Formula; Space group; System; Method; Cost of the cheapest exchange of two atoms by a learned potential, in cells that it relaxed and DFT didn't [eV]; Height of the lowest other order in the smallest cells, or in any if it lies clearly below the crystal, by a learned potential, in cells that it relaxed and DFT didn't [meV per atom]
Ca2 Cu2 Ga1; No. 71; pair: Cu Ga; a learned potential; 0.42; 37